{"compound": "orthorhombic Zr2BN", "space_group": "Cmcm, no. 63", "method": "r²SCAN, fully quasi-harmonic", "mean linear thermal expansion at 300 K in the full quasi-harmonic approximation by r2SCAN [10⁻⁶/K]": 5.8}